Simulation summary

[r2SCAN] Ce2Zn5Pb (space group Cmcm): magnetisation μ0M = 0.15 T, spin polarization P at the Fermi energy = 32 %
[r2SCAN] Ti2FeGa2 (space group No. 141): magnetisation μ0M = 0.005 T, spin polarization P at the Fermi energy = -41 %
[r2SCAN+U] FrCr(CO3)2 (space group No. 148): magnetisation μ0M = 0.25 T
[r2SCAN+rVV10] RbNaPa2S5 (space group No. 140): magnetisation μ0M = 0.11 T, spin polarization P at the Fermi energy = 98 %
[r2SCAN+rVV10] vacancy-ordered double perovskite Rb2RuCl6: magnetisation μ0M = 0.099 T
[r2SCAN] Ba6PdPt (space group No. 163): magnetisation μ0M = 0.018 T, spin polarization P at the Fermi energy = -10 %
[r2SCAN] Mg2Ta2FeCoIr2 (space group No. 115): magnetisation μ0M = 0.004 T, spin polarization P at the Fermi energy = 23 %
[r2SCAN+rVV10] Rb3GdI6 (space group No. 5): magnetisation μ0M = 0.16 T
[r2SCAN] HfTi4Mn5 (space group No. 123): magnetisation μ0M = 0.56 T, spin polarization P at the Fermi energy = -57 %
[r2SCAN] Na3MgF6 (space group No. 148): magnetisation μ0M = 0.087 T, spin polarization P at the Fermi energy = -100 %
[r2SCAN+U] CaBiCrO5 (space group Pbca): magnetisation μ0M = 0.10 T
[r2SCAN] Ag3ZrCl2F6 (space group No. 12): magnetisation μ0M = 0.055 T, spin polarization P at the Fermi energy = -82 %